crystal, symmetry, system, functional, remark, ω_max(Γ) [cm-1]
rhombohedral AlSc2Cs3Sb3H3, "R3, #146", -, r2SCAN, without LO-TO splitting, 1632
trigonal AsSeCl, "P3m1, #156", +1.5% biaxial strain in the (0001) plane, LDA, without LO-TO splitting, 271
L12 NiPt3, Pm-3m, -, r2SCAN, without LO-TO splitting, 201
triclinic Pb3ZrSr4O12, "P-1, #2", +0.8% biaxial strain in the (010) plane, PBEsol, without LO-TO splitting, 668
rhombohedral InB3As2Sb2, "R3m, #160", -, PET-MAD-S 1.6 (machine-learned potential), without LO-TO splitting, 642
orthorhombic FeRbF3, "Cmmm, #65", -, r2SCAN+U, without LO-TO splitting, 412
trigonal SnTaSSe3, "P3m1, #156", -, optB88-vdW, without LO-TO splitting, 320
orthorhombic Ge2ON2, "Cmc21, #36", -, r2SCAN, without LO-TO splitting, 913
trigonal SnGeSi4, "P-3m1, #164", -, SevenNet-l3i5 (machine-learned potential), without LO-TO splitting, 429
orthorhombic Zn5CdTe6, "Pmm2, #25", -, PBEsol, without LO-TO splitting, 191
rhombohedral Ni2Co2RuSi10, "R3m, #160", -, SevenNet-l3i5 (machine-learned potential), without LO-TO splitting, 439
monoclinic ZnMg2O3, "Cc, #9", -, r2SCAN, without LO-TO splitting, 554
LaCoRh, Imma, on the lattice of LaIrRh, r2SCAN, without LO-TO splitting, 206
tetragonal AlCuCo2, "P4/mmm, #123", -, PET-OMat-S (machine-learned potential), without LO-TO splitting, 328
rhombohedral AgCsBr2, "R-3m, #166", -, PBEsol, without LO-TO splitting, 121
NiMnSc2O6, P21/c, -, r2SCAN+U, without LO-TO splitting, 672
hexagonal Zr2Hf, "P6/mmm, #191", -1.5% biaxial strain in the (0001) plane, AM05, without LO-TO splitting, 177
tetragonal Na2O8IBr, "I-4m2, #119", -, MACE-MPA-0+D3(BJ) (machine-learned potential), doubtful: it relaxed to a cell whose proportions differ from the given one's by over 8%; without LO-TO splitting, 848
tetragonal SnZn2AuSr, "I4mm, #107", -, PBEsol, without LO-TO splitting, 169
HfZrPb, P4/nmm, -, PBEsol, without LO-TO splitting, 183
tetragonal Cu2Ni, "I4/mmm, #139", -2.4% uniaxial strain along [110], r2SCAN, without LO-TO splitting, 258
orthorhombic In3P2As, "Imm2, #44", -, r2SCAN, without LO-TO splitting, 326
tetragonal HfRb2Cl4Br2, "I4/m, #87", -, r2SCAN+D3(BJ)-ATM, without LO-TO splitting, 317
rhombohedral BiCu2CsCl6, "R-3, #148", -3% uniaxial strain along [0001], r2SCAN, without LO-TO splitting, 273